DFT results

crystal & symmetry & functional & unit-cell volume (hexagonal axes) [Å³] & number of atoms in the cell & volume per atom [Å³] \\
\hline
NiO & R$\bar{3}$m, no. 166 & HSE06 & 54.59 & 6 & 9.098 \\